Computed values

When the (10-1) surface of Sc6S5 [C2/m] (ending in Sc6S5 over Sc6S5) is calculated with DFT (r2SCAN), the direction-averaged surface stress (tensile positive) is 1.9 N/m.
When the (131) surface of La6Bi5Te [C2/m] (ending in La6Bi5Te over La6Bi5Te) is calculated with r²SCAN+rVV10, the direction-averaged surface stress (tensile positive) is 0.8 N/m.
We ran DFT (r2SCAN) on the (100) surface of Cu2ZrTe2S [C2/m] (ending in Cu over TeS) and found that its direction-averaged surface stress (tensile positive) is -0.4 N/m.
When a (100) slab of V₂NbO₇ [Pa3̄, cubic] (top layer O, then V) is calculated with DFT (r2SCAN), the direction-averaged surface stress (tensile positive) is 0.7 N/m.
We ran DFT (r2SCAN) on a (100) slab of In₆ZrSc₅ [Immm, orthorhombic] (top layer In6ZrSc5, then In6ZrSc5) and found that its direction-averaged surface stress (tensile positive) is 2.1 N/m.
We ran r²SCAN+rVV10 on a (101̄1) slab of Bi₅TiLa₃ [P6₃/mcm, hexagonal] (top layer a half-occupied layer of LaBi, then Bi) and found that its direction-averaged surface stress (tensile positive) is 0.7 N/m.
When the (103) surface of BiZr2O2 [I4/mmm] (ending in O over Zr) is calculated with DFT (r2SCAN), the direction-averaged surface stress (tensile positive) is 2.0 N/m.
When a (001) slab of Au₂Ca [Imma, orthorhombic] (top layer 2 Au, then Ca) is calculated with DFT (r2SCAN), the direction-averaged surface stress (tensile positive) is 1.1 N/m.
When a (110) slab of GaCa [Cmcm, orthorhombic] (top layer Ca, then Ga) is calculated with DFT (r2SCAN), the direction-averaged surface stress (tensile positive) is 1.0 N/m.
We ran DFT (r2SCAN) on a (110) slab of InAg₂Mg [Fm3̄m, cubic] (top layer InAg2Mg, then InAg2Mg) and found that its direction-averaged surface stress (tensile positive) is 2.0 N/m.
We ran DFT (r2SCAN) on a (210) slab of NiVGe [Pnma, orthorhombic] (top layer Ge, then V) and found that its direction-averaged surface stress (tensile positive) is 2.0 N/m.
We ran DFT (r2SCAN) on the (021) surface of LaCuZn2 [Cmcm] (ending in La over Zn) and found that its direction-averaged surface stress (tensile positive) is 2.0 N/m.
When a (100) slab of bismuth pentafluoride (BiF₅) [I4/m, tetragonal] (top layer F, then F) is calculated with r²SCAN+rVV10, the direction-averaged surface stress (tensile positive) is 0.0 N/m.
We ran DFT (r2SCAN) on a (111) slab of L12 InMg₃ [Pm3̄m, cubic] (top layer InMg3, then InMg3) and found that its direction-averaged surface stress (tensile positive) is 1.2 N/m.
We ran DFT (r2SCAN) on a (111) slab of CoFeB [Fmmm, orthorhombic] (top layer Co, then B) and found that its direction-averaged surface stress (tensile positive) is 2.5 N/m.
We ran r²SCAN+rVV10 on the (110) surface of Eu3Al2As4 [C2/c] (ending in Eu over As) and found that its direction-averaged surface stress (tensile positive) is 0.3 N/m.